Calculated properties

Formula, Space group, Method, Result
Hg3CdTe4, P-43m, DFT (PBE), volume of the unit cell 293.1 Å³; number of atoms in the cell 8
ThLa3ON3, Pm-3m, DFT (r2SCAN), unit cell volume 142.2 Å³; number of formula units Z 1; volume per atom 17.78 Å³
KCrBr3, Pnma, r2SCAN+rVV10, volume of the conventional unit cell (20 atoms) 550.0 Å³
ordered Li2Hf0.5Ti0.5N2, P2/m, DFT (r2SCAN), unit cell volume (10 atoms) 93.30 Å³; volume per atom 9.330 Å³
Cu2BeGeSe2S2, C2, r2SCAN+rVV10, unit cell volume (16 atoms) 294.8 Å³; volume per atom 18.43 Å³
ZrCu2Zn intermetallic, Fm-3m, mBEEF, conventional cell volume 234.0 Å³; number of formula units Z 4; volume per atom 14.62 Å³
AlB2-type vanadium diboride, -, "PET-OMATPES (a learned potential that was trained on r2SCAN), at its own relaxed structure and not DFT's", cell volume V 23.34 Å³; number of formula units Z 1
MgSr5N2Sb2, I4/mmm, DFT-LDA, unit-cell volume 484.6 Å³; number of atoms in the cell 20
silver barium gadolinium telluride AgBaGdTe3, Cmcm, DFT (PBE), unit-cell volume 799.2 Å³; number of atoms in the cell 24; volume per atom 33.30 Å³
strontium lanthanum niobium oxide Sr2LaNbO6, P4/mmm, SevenNet-l3i5 (machine-learned potential), unit cell volume 164.2 Å³; number of formula units Z 1
chromium molybdenum carbide CrMo2C2, R-3m, SevenNet-l3i5 (machine-learned potential), unit-cell volume (hexagonal axes) 167.4 Å³; number of atoms in the cell 15
RbMg4Bi3 intermetallic, P4/mmm, PET-OMat-S (machine-learned potential), unit cell volume 270.3 Å³; number of atoms in the cell 8
hafnium zirconium sulfide HfZrS4, P2/m, rVV10, cell volume V 277.9 Å³; number of formula units Z 2
nickel copper antimonide Ni2Cu13Sb12, C2, DFT (PBE), cell volume 998.5 Å³; number of atoms in the cell 54
samarium uranium selenide Sm2USe5, Pnma, r2SCAN+rVV10, unit cell volume 800.3 Å³; number of formula units Z 4
sodium copper nickel oxide NaCuNi3O8, R-3m, r2SCAN+U, "cell volume V (hexagonal axes, Z = 3) 463.7 Å³"
calcium magnesium telluride Ca4MgTe5, R-3m, PET-OMat-S+D3(BJ) (machine-learned potential), unit cell volume (hexagonal axes) 898.2 Å³; number of atoms in the cell 30
lithium yttrium telluride LiYTe2, P-421m, r2SCAN+rVV10, conventional cell volume 238.7 Å³; number of atoms in the cell 8
BaCo4InO7, F-43m, r2SCAN+U, unit-cell volume (Z = 4) 683.8 Å³; volume per atom 13.15 Å³
gallium molybdenum telluride GaMoTe2, C2/m, r2SCAN+rVV10, conventional cell volume 4383 Å³; number of atoms in the cell 144
C20H12Cl2N4O4, Cc, SevenNet-l3i5+D3(BJ) (machine-learned potential), volume of the conventional unit cell (168 atoms) 1754 Å³; volume per atom 10.44 Å³
KNa2LiBr4, Cmcm, r2SCAN+rVV10, volume of the unit cell 874.6 Å³; number of formula units Z 4
KYTe2O6, Pnma, DFT (r2SCAN), unit-cell volume 704.4 Å³; number of atoms in the cell 40; volume per atom 17.61 Å³
Ge4ScBi3Te10, Pm, PET-OMAD-S (machine-learned potential), unit cell volume (18 atoms) 549.9 Å³; volume per atom 30.55 Å³